Crystal & Symmetry & System & Method & Remark & Result \\
\hline
NaTbO2 & I41/amd & - & HSE & - & largest spin moment on one atom 5.882 μB \\
CdOsF6 & R-3 & - & r2SCAN+rVV10 & doubtful: differences from other cells or methods may come from unequal k-meshes, smearings or other settings & largest spin moment on one atom 1.203 μB \\
SrIrRhO6 & P-31c & - & HSE & doubtful & largest spin moment on one atom 1.470 μB \\
TiVO4 & Pmc21 & (001) in-plane biaxial strain of -0.75% & HSE03 & - & largest spin moment on one atom 1.030 μB \\
NaCoF6 & R-3 & - & LDA+U & - & largest spin moment on one atom 1.396 μB \\
Cs2LiCrBr6 & P-3m1 & spin-parallel state & GGA-PBEsol & - & largest spin moment on one atom 2.883 μB \\
Cs2PuBr3Cl3 & P1 & - & HSE06+SOC & - & largest spin moment on one atom 3.676 μB; largest orbital moment on one atom, in size 4.152 μB \\
Lu4Sc2IrO12 & P1 & - & mBEEF & - & largest spin moment on one atom 1.579 μB \\
HfVSi2O7 & C2 & at 1.5 GPa & WC & - & largest spin moment on one atom 2.487 μB \\
YBaCuFeO5 & P4mm & +1% strain applied along the [001] axis & HSE & not the ground state; doubtful: the run may have ended in a false, metastable or unconverged electronic or spin state & largest spin moment on one atom 4.140 μB \\
Cs2SrMnBr6 & P-3m1 & (10-10) surface, 13.3 Å film & r²SCAN & - & largest spin moment on one atom 4.615 μB \\
GdKSe2 & R-3m & with the lattice vectors of GdTlSe2 & B3PW91 & - & largest spin moment on one atom 6.859 μB \\